Calculated properties

r2SCAN meta-GGA run on SnSrSi₃O₉ (space group #188), self-trapped hole (STH) finished: self-trapping energy = 0.76 eV, trap level above the valence band edge = 2.11 eV, distortion energy E_dist = 1.35 eV, activation energy for hopping = 0.22 eV